DFT results

Within r²SCAN, tetragonal SrPtGe3 (I4mm) is found to have a unit cell volume (10 atoms) of 206.1 Å³.
Ti3ZnIn2 (P4/mmm) was studied in OFR2, where its unit cell volume (Z = 1) equals 104.3 Å³ and its volume per atom equals 17.38 Å³.
orthorhombic Ti6TaAl5 (Cmmm) was studied in PBEsol, where its unit cell volume (Z = 2) equals 383.6 Å³.
Within r²SCAN, orthorhombic cadmium telluride (Pbca) is found to have a unit cell volume (Z = 8) of 592.1 Å³.
Within RPBE, cubic yttria is found to have a unit cell volume (80 atoms) of 1240 Å³.
Within r²SCAN, CaAgAuSiTe3Se (P1) is found to have a unit cell volume of 241.4 Å³, a number of formula units Z of 1 and a volume per atom of 30.17 Å³.
monoclinic LaTaN3 (P2_1/c) was studied in r²SCAN, where its unit cell volume equals 273.4 Å³ and its number of atoms in the cell equals 20.
wurtzite Si0.5Ge0.5 (P6_3mc) was studied in PET-MAD-S 1.6 (machine-learned potential), where its unit cell volume (4 atoms) equals 85.63 Å³.
Within MACE-MPA-0 (machine-learned potential), tetragonal KAgC2 (P4/mmm) is found to have a unit cell volume of 99.60 Å³ and a number of formula units Z of 1.
monoclinic Cs2PbZn2Se4 (C2/m) was studied in r²SCAN, where its unit cell volume equals 558.4 Å³, its number of atoms in the cell equals 18 and its volume per atom equals 31.02 Å³.
EuRhGeH (P4/nmm) was studied in r²SCAN, where its unit cell volume equals 134.2 Å³ and its number of formula units Z equals 2.
HfRuTe (F-43m) was studied in WC, where its unit cell volume equals 245.6 Å³, its number of atoms in the cell equals 12 and its volume per atom equals 20.47 Å³.
Within r²SCAN, tetragonal Gd2MgO2Se2 (P4_2/nmc) is found to have a unit cell volume (14 atoms) of 278.9 Å³.
Within r2SCAN+rVV10, stannite-type Cu2HgSiTe4 is found to have a unit cell volume (Z = 2) of 440.6 Å³.
Within TPSS, rhombohedral germanium monotelluride is found to have a unit cell volume (hexagonal axes, Z = 3) of 159.2 Å³ and a volume per atom of 26.53 Å³.
CePtBi (F-43m) was studied in r²SCAN, where its unit cell volume (Z = 4) equals 323.8 Å³ and its volume per atom equals 26.98 Å³.
Within HSE06, tetragonal AIS is found to have a unit cell volume (16 atoms) of 396.9 Å³ and a volume per atom of 24.81 Å³.
rhombohedral gallium(II) sulfide (R-3m) was studied in LDA, where its unit cell volume (hexagonal axes) equals 250.3 Å³, its number of atoms in the cell equals 12 and its volume per atom equals 20.86 Å³.
orthorhombic Zr5Pt (Cmmm) was studied in PET-OMat-S (machine-learned potential), where its unit cell volume (12 atoms) equals 256.5 Å³.
Within PET-OMat-S (machine-learned potential), Zn2MnWO6 (P21/c) is found to have a unit cell volume of 225.9 Å³ and a number of formula units Z of 2.
Within SG4, tetragonal Ge2N2S (I4/mmm) is found to have a unit cell volume (Z = 2) of 157.0 Å³ and a volume per atom of 15.70 Å³.
RbAgCuF6 (C2/c) was studied in r²SCAN, where its unit cell volume equals 551.5 Å³ and its number of formula units Z equals 4.
tetragonal HfIrGa5 (P4/mmm) was studied in r²SCAN, where its unit cell volume (Z = 1) equals 118.0 Å³ and its volume per atom equals 16.85 Å³.
Ca5Ge3 (I4/mcm) was studied in r²SCAN, where its unit cell volume (32 atoms) equals 876.2 Å³.
Cs2TaF2Br4 (C2/m) was studied in r²SCAN, where its unit cell volume (18 atoms) equals 602.2 Å³.
LaZnGa2Al4 (P4/mmm) was studied in PBEsol+D3, where its unit cell volume equals 149.6 Å³ and its number of atoms in the cell equals 8.
Within r²SCAN, TiO2 (Imma) is found to have a unit cell volume (Z = 16) of 499.7 Å³ and a volume per atom of 10.41 Å³.
Within HSE06, monoclinic Ba3Ge2O7 (C2) is found to have a unit cell volume of 408.0 Å³ and a number of atoms in the cell of 24.
monoclinic CsRbZrTe3 (P2_1/c) was studied in r²SCAN, where its unit cell volume equals 1068 Å³ and its number of formula units Z equals 4.
Within PBE, trigonal V4CN3 (P3m1) is found to have a unit cell volume (8 atoms) of 87.57 Å³.
trigonal Pb2MgS3 (P-3m1) was studied in PET-OMat-S (machine-learned potential), where its unit cell volume (6 atoms) equals 143.1 Å³ and its volume per atom equals 23.86 Å³.
Within r2SCAN+rVV10, In7Te (Fm-3m) is found to have a unit cell volume of 871.7 Å³ and a number of formula units Z of 4.